Simulation summary

r²SCAN gives BaLa5Ga3 [P1] a unit cell volume (72 atoms) of 2425 Å³.
HSE06 predicts that potassium lithium antimonide (KLi2Sb) [Amm2] has a unit cell volume of 236.5 Å³ and a number of formula units Z of 2.
r²SCAN+D3(BJ) predicts that perfluoronaphthalene (C10F8) has a unit cell volume (36 atoms) of 432.3 Å³.
PBEsol predicts that hafnium titanium germanide (HfTiGe2) [Amm2] has a unit cell volume of 135.8 Å³, a number of atoms in the cell of 8 and a volume per atom of 16.97 Å³.
HISS gives YIr2Zn [R3m] a unit cell volume (hexagonal axes) of 226.0 Å³, a number of atoms in the cell of 12 and a volume per atom of 18.84 Å³.
SevenNet-0 (machine-learned potential) gives yavapaiite-type BaZrP2O8 a unit cell volume (24 atoms) of 377.1 Å³.
MS0 predicts that MgSeO4 [I-4] has a unit cell volume (Z = 2) of 222.5 Å³ and a volume per atom of 18.54 Å³.
r²SCAN predicts that intermetallic CaAgZn [Imm2] has a unit cell volume (12 atoms) of 262.3 Å³.
BLYP predicts that intermetallic LiIn2Sn [Fm-3m] has a unit cell volume of 457.0 Å³ and a number of formula units Z of 4.
r²SCAN gives rubidium sodium phosphide (Rb2NaP) [P63/mmc] a unit cell volume of 271.1 Å³ and a number of atoms in the cell of 8.
PET-OMat-S (machine-learned potential) predicts that actinium bromide (AcBr3) [P63/m] has a unit cell volume (Z = 2) of 277.2 Å³.
LDA gives In2PSb [P-4m2] a unit cell volume (4 atoms) of 116.4 Å³.
r²SCAN predicts that niobium palladium arsenide (Nb5Pd4As4) [I4/m] has a unit cell volume of 420.7 Å³ and a number of atoms in the cell of 26.
r²SCAN predicts that iron boride (FeB2) [P63/mmc] has a unit cell volume of 45.06 Å³ and a number of formula units Z of 2.
r²SCAN+rVV10 predicts that strontium platinum oxide (SrPt3O6) [Cmmm] has a unit cell volume (20 atoms) of 244.8 Å³.
r²SCAN predicts that intermetallic CrAgIn8 [R-3m] has a unit cell volume (hexagonal axes) of 834.3 Å³ and a number of atoms in the cell of 30.